DFT results

CrO3 (chromic anhydride) [Ama2, No. 40]
functional: HSE06+D3
unit cell volume: 227.8 Å³
number of atoms in the cell: 16